Computed values

We ran GGA-PBEsol on GaAl2Sb3 (P3m1) and found that its E_form is -0.12 eV atom⁻¹.
When Ba3Pd3In (Cmcm) is calculated with r²SCAN, the Ba 5p orbital occupancy per atom is 6.0, the normalized first moment of the occupied Ba 5p projected density of states about EF is -13.99 eV, the Pd 4d orbital occupancy per atom is 9.6, the normalized first moment of the occupied Pd 4d projected density of states about EF is -2.68 eV, the In 5s orbital occupancy per atom is 1.5 and the normalized first moment of the occupied In 5s projected density of states about EF is -5.46 eV.
We ran HSE on V3O7 (Pmmn) and found that its largest magnitude of the magnetisation integrated over one V-centred atomic sphere is 0.69 Bohr magnetons and its largest magnitude of the magnetisation integrated over one O-centred atomic sphere is 0.11 Bohr magnetons.
When Ni6TiO8 (Fm-3m) is calculated with r²SCAN+U+rVV10, the volume is 9.7 A^3/atom.
We ran HSE06 + SOC on the junction between MgTe0.0625Se0.9375 and Hg0.375Mg0.625S0.9375Se0.0625, (001) orientation, at the in-plane lattice constant of InP and found that its conduction band discontinuity ΔEc (positive if higher in Hg0.375Mg0.625S0.9375Se0.0625) is -1.063 eV, its valence band discontinuity ΔEv (positive if higher in MgTe0.0625Se0.9375) is 0.114 eV, its computed bandgap of MgTe0.0625Se0.9375 is 3.183 eV and its computed bandgap of Hg0.375Mg0.625S0.9375Se0.0625 is 2.234 eV.
When HgNi3O6 (C2/m) is calculated with r²SCAN (remark: the magnetic order is undecided), the net magnetic moment μ is 0.00 μB/atom.
We ran HSE on an O vacancy in CsTaB2O6 (Pmn2_1) (Wyck. 2a, frac. coords. 0 0.04 0.38) (remark: further charges may be stable) and found that its (+/2+) CTL above the VBM is 4.33 eV and its (+/2+) CTL below the CBM is 0.60 eV.
We ran r²SCAN+rVV10 on Ra2Cd2P3 (C2/m) and found that its volume is 28.2 A^3/atom.
When wurtzite CuH is calculated with RPBE, the computed energy gap is 0.58 eV.
When LaNiAl (Pnma) is calculated with r²SCAN, the E_form is -0.50 eV atom⁻¹.
We ran r²SCAN+rVV10 shifted to the HSE06 gap on N2H3I3 (P2_1/m) and found that its computed offset of the absorption onset above the band gap is 0.32 eV, its direct absorption onset at α = 10 μm⁻¹ is 2.27 eV, its α at 589 nm (direct transitions only) is 7.3 per μm and its theoretical maximum power conversion efficiency of a 0.5 μm thick solar cell from direct absorption is 21.7 %.
We ran r²SCAN with HSE06 band edges on H at an interstitial site in SrSiN2 (P2_1/c) (in the growth environment that most promotes this defect) and found that its formation energy (charge +1, Fermi level at VBM) is -0.58 eV and its formation energy (charge -1, Fermi level at VBM) is 4.05 eV.
We ran r²SCAN on MgRuBi (P4/nmm) and found that its Fermi-level density of states is 0.60 per eV per atom.
We ran SevenNet-l3i5 (machine-learned potential) on GaSiIO6 (P312) and found that its volume is 10.3 A^3/atom.
We ran r²SCAN + SOC on positive charge carriers (holes) in Bi3O3S (R-3) (remark: The undoped crystal's own electrons and holes change the coefficient by 10 μV/K or more up to 10²¹ per cm³ at 300 K, up to 10²¹ at 600 K and up to 10²¹ at 900 K, and the second set's often at heavier doping and lower temperature too. Those values hang on the overlap, and on giving electrons and holes the same relaxation time. r2SCAN can close a real gap. HSE06 gives these bands no gap) and found that its peak relaxation-time-normalized power factor at room temperature is 1.2 ×10¹⁰ W/(m K² s), its peak relaxation-time-normalized power factor at 600 K is 1.1 ×10¹⁰ W/(m K² s) and its peak relaxation-time-normalized power factor at 900 K is 0.48 ×10¹⁰ W/(m K² s).
When HfVO4 (C2/m) is calculated with r²SCAN+U, the average phonon frequency of the Hf atoms is 165 1/cm, the average phonon frequency of the V atoms is 331 1/cm and the average phonon frequency of the O atoms is 445 1/cm.
When SrZnSnSe4 (Ama2) is calculated with r²SCAN (remark: signs depend on the cell's orientation), the NLO coefficient d32 is -29.2 pm/V, the NLO coefficient d31 is 26.6 pm/V and the NLO coefficient d33 is -4.01 pm/V.
We ran PET-MAD-S 1.6 (machine-learned potential) on Cd4IrAuIn2 (P-6m2) and found that its E_form is -0.14 eV atom⁻¹.
When KPrGeSe4 (P2_1) is calculated with r²SCAN+rVV10, the shear modulus of elasticity is 14.1 GPa, the Young modulus is 35.4 GPa, the Poisson's ratio σ is 0.26, the ρ is 4.62 g/cm^3, the bulk modulus B is 23.5 GPa and the Ranganathan–Ostoja-Starzewski anisotropy index is 0.70.
When RaBe2H6 (C2/c) is calculated with r²SCAN, the mn* at 3° to the bc-plane normal is 0.28 m_0, the electron m* at 3° relative to the c axis is 0.77 m_0 and the electron effective mass along [010] is 1.3 m_0.
We ran HSE on TiSn3C4 (P3m1) and found that its computed direct gap Eg,dir is 2.552 eV.
We ran HSE on TiNbZn2 (P4/mmm) (uniaxial ε_[100] = +2%, ε⊥ = 0) and found that its computed energy gap is 0.00 eV.
When SrRh2Sn2 (P4/nmm) is calculated with PBEsol + SOC, the electrical resistivity at 300 K is 37.0 μΩ·cm.
When Sc2MgH2 (I4/mmm) is calculated with r²SCAN, the electric field gradient (EFG) Vzz at scandium nuclei is 0.19 ×10²¹ V/m², the electric field gradient asymmetry η at the scandium nucleus is 0.00, the magnitude of the Sc quadrupole coupling constant is 1.03 MHz, the highest ν_NQR(Sc) is 0.221 MHz, the electric field gradient (EFG) Vzz at magnesium nuclei is 0.32 ×10²¹ V/m² and the electric field gradient asymmetry η at the magnesium nucleus is 0.00.
When YCu2Al2 (I4/mmm) is calculated with r²SCAN, the spectral extent of optical hyperbolicity is 0.00 eV and the avg. Im ε_inter for λ from 800 to 2500 nm is 27.
When GdGaO2 (P21/m) is calculated with r²SCAN (remark: the magnetic order is undecided), the site magnetic moment (max.) is 6.82 Bohr magnetons, the saturation magnetic polarisation Js is 0.00 T, the absolute value of the spin polarization at EF is 0.00 % and the magnetic energy difference ΔE = E_other − EFM (lowest-energy other order) is -3 meV per magnetic atom.
When Ca8Mg7Ge9O32 (P1) is calculated with r²SCAN, the ρ is 3.78 g/cm^3, the E_compound − E_competing phases is 36 meV/atom and the energy of cohesion is 5.35 eV atom⁻¹.
We ran HSE on Y incorporated on the Si site in a-Si0.3333O0.6667 (site-averaged) (remark: this method missed its lab check; a learned potential made the glass; HSE06 spreads holes too much in silica) and found that its ε_vert(0→-1) − E_VBM is 4.76 eV, its vertical CTL (0 → -1) depth from the CBM is 2.74 eV, its ε_vert(-1→0) − E_VBM is 0.96 eV and its vertical CTL (-1 → 0) depth from the CBM is 6.54 eV.
We ran r²SCAN on Rh4Pd (Immm) and found that its absorption cross section per particle volume (C_abs/V) for a small sphere immersed in water, 400 to 700 nm is 6.8 μm²/μm³ and its absorption cross section per particle volume (C_abs/V) for a small sphere immersed in water, 700 to 1350 nm is 1.4 μm²/μm³.
We ran r²SCAN on the (210) facet of Ge2SiO6 (P4_2/mnm) and found that its surface energy γ is 1.47 J/m².
When BiSbCl6 (P1) is calculated with r²SCAN+rVV10, the average partial charge on bismuth by Bader partitioning is 1.75 e, the average partial charge on antimony by Bader partitioning is 1.70 e and the average partial charge on chlorine by Bader partitioning is -0.57 e.
We ran r²SCAN on Zr_Ni substitutional defect at the interface between NiSi(001) and Si(001) (areal density 1.12 × 10¹⁴ cm⁻²) (remark: another sort of site lies lower; the contact is strongly strained; an idealized interface; this method failed its lab check) and found that its energy of an interstitial in bulk Si relative to the main interface site is 3.80 eV, its relative energy (substituting for Ni in atomic layer 3 of NiSi, vs. main interface site) is 0.00 eV, its impurity energy on the Ni sublattice in the fourth atomic plane of NiSi, referenced to the principal interfacial site is 0.49 eV, its energy for Ni-site substitution in the NiSi interior with respect to the main interfacial site is 2.51 eV and its energy for Si-site substitution in the NiSi interior with respect to the main interfacial site is 2.13 eV.